{"formula": "Bi5Gd9O5", "sg": "P4/n, No. 85", "xc": "DFT-r2SCAN", "C11 [GPa]": 156, "C12 [GPa]": 45.4, "C13 [GPa]": 28.3, "C33 [GPa]": 157, "C44 [GPa]": 25.3, "C66 [GPa]": 37.9}
{"formula": "Ba8Bi5I", "sg": "I-4, No. 82", "xc": "r²SCAN+rVV10", "hull distance [meV atom⁻¹]": 0.0, "cohesion energy [eV atom⁻¹]": 3.63, "ρ [g/cm³]": 6.31, "heat of formation with spin-orbit effects included [eV atom⁻¹]": -1.323}
{"formula": "Ag2F8IrLi", "sg": "P2/m, No. 10", "xc": "r²SCAN+rVV10", "net magnetic moment μ [μ_B/atom]": 0.00}
{"formula": "antiperovskite Sr3SnO", "sg": "Pm-3m", "case": "holes", "xc": "HSE06+SOC", "(PF/τ)_max (600 K, abs(S) ≥ 100 μV/K) [×10¹⁰ W/(m K² s)]": 7.1, "(PF/τ)_max (900 K, abs(S) ≥ 100 μV/K) [×10¹⁰ W/(m K² s)]": 17}
{"formula": "Cl4ReSTe", "sg": "I-4, No. 82", "xc": "r²SCAN+rVV10", "distance between the nearest rhenium and sulfur atoms [Å]": 2.31, "distance between the nearest tellurium and chlorine atoms [Å]": 2.35, "distance between the nearest rhenium and chlorine atoms [Å]": 2.45}
{"formula": "L12 ScAl3", "sg": "Pm-3m", "case": "at 300 K", "xc": "DFT-r2SCAN", "remark": "metallic, and in good metals electrons carry most of the heat; the lattice part leaves out scattering by electrons, so may be too high", "electronic contribution to the thermal conductivity at 300 K (Wiedemann–Franz law) [W/(m K)]": 120, "phononic part of the thermal conductivity [W/(m K)]": 34, "lattice thermal conductivity without isotope scattering [W/(m K)]": 34, "κ_lat (grain size 100 nm) [W/(m K)]": 23, "thermal diffusivity α (lattice only) [mm²/s]": 16, "CV per unit volume [MJ/(m³ K)]": 2.15, "Cv-weighted anharmonic phonon linewidth as % of frequency": 0.36}
{"formula": "Na4TaNb3N8", "sg": "R-3m", "xc": "DFT-r2SCAN", "energy spacing of the two uppermost valence bands [eV]": 0.00}
{"formula": "Cs2ThF6", "sg": "Immm", "xc": "DFT-r2SCAN", "one-dimensional r.m.s. amplitude of vibration of cesium atoms at 0 K [Å]": 0.047, "one-dimensional r.m.s. amplitude of vibration of thorium atoms at 0 K [Å]": 0.032, "one-dimensional r.m.s. amplitude of vibration of fluorine atoms at 0 K [Å]": 0.071}
{"formula": "NH4Gd(C2O4)2·H2O", "sg": "P2/c, No. 13", "case": "155Gd Mössbauer spectrum", "xc": "r²SCAN+rVV10", "δ(Gd) relative to the SmPd3 source [mm/s]": 0.58, "Gd quadrupole coupling constant [mm/s]": -1.72, "Vzz at the Gd nucleus [×10²¹ V/m²]": -3.92, "Gd-site field-gradient asymmetry parameter": 0.59}
{"formula": "K2O6Si2Zn", "sg": "C222_1, No. 20", "xc": "DFT-r2SCAN", "refractive index na (E ∥ a)": 1.587, "refractive index nb (E ∥ b)": 1.604, "refractive index for light polarized along the c axis": 1.603}
{"formula": "F6SrVZn", "sg": "P312, No. 149", "xc": "DFT-r2SCAN", "largest local magnetic moment (spin contribution) [Bohr magnetons]": 2.430}
{"formula": "LaPt4Sr", "sg": "F-43m, No. 216", "xc": "DFT-r2SCAN", "density of states at the Fermi energy [per eV per atom]": 0.75}